Simulation summary

Ba-Ag-Ga compound BaAg2Ga (P6_3/mmc, #194); r2SCAN; imaginary part of the interband dielectric function at 3 eV 4.3; imaginary part of the interband dielectric function at 5 eV 4.1
ordered Sr0.5Ca0.5B6 (P4/mmm, #123); r2SCAN; imaginary part of the interband dielectric function at 0.5 eV 0.00; imaginary part of the interband dielectric function at 0.75 eV 0.00; imaginary part of the interband dielectric function at 1 eV 0.01; imaginary part of the interband dielectric function at 1.25 eV 0.02; imaginary part of the interband dielectric function at 1.5 eV 0.03; imaginary part of the interband dielectric function at 2 eV 0.16